Calculated properties

ordered Mg0.2Zn0.8O (I-4, tetragonal)
functional: DFT-r2SCAN
remark: without LO-TO splitting
maximum zone-center phonon frequency (no LO-TO splitting): 553 cm⁻¹

ScSe(100) [Fm-3m]/Nd2S3(100) [Pnma] stack
functional: r²SCAN+rVV10
shortest film–substrate distance: 2.45 Å
dipole-induced potential shift at the interface: -1.49 eV